Computed values

Q: What does r²SCAN give for orthorhombic CrSiAsO [No. 26] (at a temperature of 600 K)?
A: The lattice thermal conductivity is 1.4 W/(m K), the isotopically pure lattice thermal conductivity is 1.4 W/(m K), the lattice thermal conductivity in 100 nm grains is 1.2 W/(m K), the lattice thermal diffusivity is 0.55 mm²/s, the isochoric heat capacity is 2.45 MJ/(m³ K) and the heat capacity weighted anharmonic linewidth percent of frequency is 5.3.

Task: estimate the r²SCAN result for elpasolite Cs2NaLaF6 [Fm-3m].
Answer: volume 19.8 Å³ per atom